Simulation summary

DFT-r2SCAN gives BaMgZnIn2 (I-4m2) an absorption cross section per particle volume (C<sub>abs</sub>/V) for a small sphere immersed in water, 400 to 700 nm of 17 μm²/μm³ and an absorption cross section per particle volume (C<sub>abs</sub>/V) for a small sphere immersed in water, 700 to 1350 nm of 7.1 μm²/μm³. DFT-r2SCAN predicts that Hf2ZrRu5B2 (P4/mbm) has an absorption cross section per particle volume (C<sub>abs</sub>/V) for a small sphere immersed in water, 400 to 700 nm of 7.2 μm²/μm³ and an absorption cross section per particle volume (C<sub>abs</sub>/V) for a small sphere immersed in water, 700 to 1350 nm of 5.5 μm²/μm³. DFT-r2SCAN gives Mg2NbGa4 (I4/mmm) an absorption cross section per particle volume (C<sub>abs</sub>/V) for a small sphere immersed in water, 400 to 700 nm of 11 μm²/μm³ and an absorption cross section per particle volume (C<sub>abs</sub>/V) for a small sphere immersed in water, 700 to 1350 nm of 7.6 μm²/μm³. DFT-r2SCAN predicts that Ti<sub>2</sub>FeCo intermetallic (Fm-3m) has an absorption cross section per particle volume (C<sub>abs</sub>/V) for a small sphere immersed in water, 400 to 700 nm of 9.4 μm²/μm³ and an absorption cross section per particle volume (C<sub>abs</sub>/V) for a small sphere immersed in water, 700 to 1350 nm of 4.5 μm²/μm³. r2SCAN+U gives the strontium copper iron oxide Sr<sub>3</sub>CuFe<sub>2</sub>O<sub>9</sub> (P-3m1) an absorption cross section per particle volume (C<sub>abs</sub>/V) for a small sphere immersed in water, 400 to 700 nm of 20 μm²/μm³ and an absorption cross section per particle volume (C<sub>abs</sub>/V) for a small sphere immersed in water, 700 to 1350 nm of 21 μm²/μm³. DFT-r2SCAN gives CaMgPd<sub>2</sub>In<sub>4</sub> intermetallic (Amm2) an absorption cross section per particle volume (C<sub>abs</sub>/V) for a small sphere immersed in water, 400 to 700 nm of 17 μm²/μm³ and an absorption cross section per particle volume (C<sub>abs</sub>/V) for a small sphere immersed in water, 700 to 1350 nm of 4.5 μm²/μm³. r2SCAN+rVV10 predicts that Sb1 Se4 Sn1 (C2/m) has an absorption cross section per particle volume (C<sub>abs</sub>/V) for a small sphere immersed in water, 400 to 700 nm of 4.9 μm²/μm³ and an absorption cross section per particle volume (C<sub>abs</sub>/V) for a small sphere immersed in water, 700 to 1350 nm of 5.4 μm²/μm³. DFT-r2SCAN gives Pd5CuAg2 (I4/mmm) an absorption cross section per particle volume (C<sub>abs</sub>/V) for a small sphere immersed in water, 400 to 700 nm of 22 μm²/μm³ and an absorption cross section per particle volume (C<sub>abs</sub>/V) for a small sphere immersed in water, 700 to 1350 nm of 4.5 μm²/μm³. DFT-r2SCAN gives TiTaMo intermetallic (Cmcm) an absorption cross section per particle volume (C<sub>abs</sub>/V) for a small sphere immersed in water, 400 to 700 nm of 13 μm²/μm³ and an absorption cross section per particle volume (C<sub>abs</sub>/V) for a small sphere immersed in water, 700 to 1350 nm of 4.1 μm²/μm³. DFT-r2SCAN predicts that Zr<sub>3</sub>AuIn<sub>2</sub> intermetallic (P4/mmm) has an absorption cross section per particle volume (C<sub>abs</sub>/V) for a small sphere immersed in water, 400 to 700 nm of 16 μm²/μm³ and an absorption cross section per particle volume (C<sub>abs</sub>/V) for a small sphere immersed in water, 700 to 1350 nm of 6.3 μm²/μm³. DFT-r2SCAN gives Ta4Mo3Pt (Pmmm) an absorption cross section per particle volume (C<sub>abs</sub>/V) for a small sphere immersed in water, 400 to 700 nm of 11 μm²/μm³ and an absorption cross section per particle volume (C<sub>abs</sub>/V) for a small sphere immersed in water, 700 to 1350 nm of 3.2 μm²/μm³. DFT-r2SCAN predicts that La2EuSi2 (P4/mbm) has an absorption cross section per particle volume (C<sub>abs</sub>/V) for a small sphere immersed in water, 400 to 700 nm of 17 μm²/μm³ and an absorption cross section per particle volume (C<sub>abs</sub>/V) for a small sphere immersed in water, 700 to 1350 nm of 5.1 μm²/μm³. DFT-r2SCAN gives Sc<sub>6</sub>MgIn intermetallic (P4/mmm) an absorption cross section per particle volume (C<sub>abs</sub>/V) for a small sphere immersed in water, 400 to 700 nm of 25 μm²/μm³ and an absorption cross section per particle volume (C<sub>abs</sub>/V) for a small sphere immersed in water, 700 to 1350 nm of 6.1 μm²/μm³. DFT-r2SCAN gives the sodium gold germanide NaAu<sub>3</sub>Ge (Pa-3) an absorption cross section per particle volume (C<sub>abs</sub>/V) for a small sphere immersed in water, 400 to 700 nm of 16 μm²/μm³ and an absorption cross section per particle volume (C<sub>abs</sub>/V) for a small sphere immersed in water, 700 to 1350 nm of 3.8 μm²/μm³. r2SCAN+rVV10 gives the lanthanum yttrium scandium oxide La<sub>2</sub>YScO (P4/mmm) an absorption cross section per particle volume (C<sub>abs</sub>/V) for a small sphere immersed in water, 400 to 700 nm of 20 μm²/μm³ and an absorption cross section per particle volume (C<sub>abs</sub>/V) for a small sphere immersed in water, 700 to 1350 nm of 5.3 μm²/μm³. DFT-r2SCAN predicts that PtAgAu<sub>2</sub> intermetallic (P4/mmm) has an absorption cross section per particle volume (C<sub>abs</sub>/V) for a small sphere immersed in water, 400 to 700 nm of 22 μm²/μm³ and an absorption cross section per particle volume (C<sub>abs</sub>/V) for a small sphere immersed in water, 700 to 1350 nm of 4.9 μm²/μm³.